DFT results

Crystal & Space group & Functional & Computed band gap [eV] \\
\hline
Lu1 Np1 O4 & R-3m, No. 166 & r²SCAN & 0.5 \\